Calculated properties

Mn₅Fe₂S₈ (P-4)
functional: r2SCAN+rVV10
atomic volume: 21 A^3/atom

TlAl₃Te₅ (P2₁)
functional: DFT (r2SCAN)
mass per unit volume: 4.92 g/cc
signed distance to the hull of all other phases (positive above): 38 meV/atom
cohesive energy (E_coh): 3.22 eV atom⁻¹